First-principles data

[WC] ZnPd2Sc2 in Immm, orthorhombic: N(E) within ~0.2 eV of EF = 0.690 states/eV per atom
[DFT-LDA] Hg2Ca in Imma, orthorhombic: N(E) within ~0.2 eV of EF = 0.483 states/eV per atom
[SOGGA11] AlIr2TaCa in I-4m2, tetragonal: N(E) within ~0.2 eV of EF = 0.679 states/eV per atom
[HSEsol] Ga2Pt2Ca(100) surface in I4/mmm, tetragonal, d_slab = 4.1 Å (remark: doubtful): N(E) within ~0.2 eV of EF = 0.468 states/eV per atom
[HSE06 hybrid DFT] Ni4SrP2 in Cmmm, orthorhombic: N(E) within ~0.2 eV of EF = 0.489 states/eV per atom
[DFT-LDA] NbPt2Se4Te2 in Cm: N(E) within ~0.2 eV of EF = 0.480 states/eV per atom
[OFR2] WPtS2Se2 in Pm: N(E) within ~0.2 eV of EF = 0.607 states/eV per atom
[r2SCAN+SOC] HfO in P-62m: N(E) within ~0.2 eV of EF = 0.024 states/eV per atom
[SCAN] Al5CuPt2 in Pm, monoclinic: N(E) within ~0.2 eV of EF = 0.276 states/eV per atom
[MS0] Nb2WZr in Fm-3m, cubic, same cell size and shape as ZrWMo2: N(E) within ~0.2 eV of EF = 1.202 states/eV per atom, average Fermi velocity = 5.404 10⁵ m/s
[r2SCAN+SOC] PbPd7 in Fm-3m, cubic, P = 2 GPa: N(E) within ~0.2 eV of EF = 1.126 states/eV per atom
[r2SCAN+D3(BJ)] ZnPtBa in P6_3/mmc, hexagonal, +2% strain along the [11-20] axis, no transverse cell relaxation: N(E) within ~0.2 eV of EF = 0.411 states/eV per atom, energy relative to the unstrained structure = 3.058 meV/atom, σ_uniaxial (tensile > 0) = 1.921 GPa
[DFT (PBEsol)] VS in P63mc: N(E) within ~0.2 eV of EF = 0.807 states/eV per atom, average Fermi velocity = 2.686 10⁵ m/s, spin polarization near the Fermi level = -34.50 %, largest on-site spin moment = 1.939 Bohr magnetons, total energy with respect to the Pnma structure = 537.6 meV/atom
[DFT-LDA] SnSb3 in R-3m: N(E) within ~0.2 eV of EF = 0.312 states/eV per atom
[MS2] Ag3PdLa4 in P4/mmm, tetragonal: N(E) within ~0.2 eV of EF = 1.058 states/eV per atom
[r2SCAN+SOC] SrAu2Cu in R-3m, (10-10) surface, 5.1 Å film (remark: doubtful): N(E) within ~0.2 eV of EF = 0.380 states/eV per atom